DFT results

DFT-LDA predicts that Co2 Pd2 Pt1 [I4mm] (on the lattice of Co2Pd2Ni) (remark: doubtful) has an E_MAE (easy axis > 0) of 0.052 meV/atom and a magnetocrystalline anisotropy energy per unit volume (positive values favor an easy axis) of 0.712 MJ/m³.